Simulation summary

According to r²SCAN+U+rVV10, Mn3FeO8 (space group R-3m) has a formation energy of -1.60 eV per atom. According to DFT-r2SCAN, Pt3Zn7 (space group C2/m) has a formation energy of -0.44 eV per atom. At the PET-MAD-S 1.6 (machine-learned potential) level, Mg5Y (space group P4/mmm) shows a formation energy of -0.05 eV per atom. According to MACE-MPA-0 (machine-learned potential), dichromium carbide (Cr2C) (space group I4/mcm) has a formation energy of -0.02 eV per atom. At the r²SCAN+U level, Sr3CaV4O12 (space group P2/m) shows a formation energy of -2.94 eV per atom. At the DFT-r2SCAN level, Zr2TaNbGe2 (space group Immm) shows a formation energy of -0.75 eV per atom. According to DFT-r2SCAN, CePd5Al2 (space group I4/mmm) has a formation energy of -0.89 eV per atom. At the DFT-r2SCAN level, CaCuZnGa2 (space group I-4m2) shows a formation energy of -0.36 eV per atom. According to DFT-r2SCAN, TiTa3Cr8 (space group P3m1) has a formation energy of 0.07 eV per atom. At the DFT-PBEsol level, TaTiSi3C5 (space group Cm) shows a formation energy of -0.03 eV per atom. According to optB88-vdW, MgHg4SeTe4 (space group R3m) has a formation energy of -0.32 eV per atom. According to DFT-r2SCAN, CeCrPO (space group P4/nmm) has a formation energy of -2.09 eV per atom. At the DFT-r2SCAN level, Sc6SnSe4 (space group Cmcm) shows a formation energy of -1.48 eV per atom. According to PET-OMat-S (machine-learned potential), InAl2NSb2 (space group Cm) has a formation energy of -0.23 eV per atom. At the DFT-r2SCAN level, CaMnOS (space group P63mc) shows a formation energy of -2.19 eV per atom. According to DFT-r2SCAN, Ba2OsO5 (space group Pnma) (no spin) has a formation energy of -2.23 eV per atom. At the PET-MAD-S 1.6+D3(BJ) (machine-learned potential) level, RbZnAs (space group P63/mmc) shows a formation energy of -0.59 eV per atom. According to DFT-HSE06, Cs2Ni2CoSe4 (space group P-1) has a formation energy of -0.85 eV per atom. At the PET-MAD-S 1.6 (machine-learned potential) level, titanium monosulfide (TiS) (space group P63/mmc) shows a formation energy of -1.62 eV per atom. Experimentally, it has a formation enthalpy of -65 kcal/mol (298 K). At the DFT-r2SCAN level, MnRhPtGa (space group I-4m2) shows a formation energy of -0.71 eV per atom. According to DFT (LDA), KAgF6 (space group R-3m) has a formation energy of -1.54 eV per atom. According to SCAN+rVV10, PdAuAg2Si6 (space group P2) (remark: doubtful: it includes the strain energy of another functional's geometry) has a formation energy of 0.15 eV per atom. At the r²SCAN+U level, BaCu(PO4)Cl (space group P212121) shows a formation energy of -2.42 eV per atom. At the OFR2 level, VB2F8 (space group C2/m) (remark: doubtful: it includes the strain energy of another functional's geometry) shows a formation energy of -2.67 eV per atom. According to r²SCANh, Mg15BeSn16O48 (space group R3) has a formation energy of -2.29 eV per atom. According to DFT-r2SCAN, ScPt2Sn (space group Cmcm) has a formation energy of -1.00 eV per atom. According to DFT-r2SCAN, FePt6 (space group Immm) (remark: doubtful: it includes the strain energy of another functional's geometry) has a formation energy of -0.13 eV per atom. At the PET-OMat-S+D3(BJ) (machine-learned potential) level, Sc5YN6 (space group P4/mmm) shows a formation energy of -2.06 eV per atom. At the PBE0 level, wittichenite BiCu3S3 shows a formation energy of -0.34 eV per atom. In experiments on it, the formation enthalpy is -209.9 kJ/mol (298 K, EMF). According to DFT-r2SCAN, Ca3CeNp2N6 (space group C2/m) has a formation energy of -1.52 eV per atom. At the mBEEF level, Ir3Te2 (space group R32) shows a formation energy of 0.13 eV per atom. According to DFT-r2SCAN, Ti4Ir3 (space group I4/mmm) has a formation energy of -0.83 eV per atom.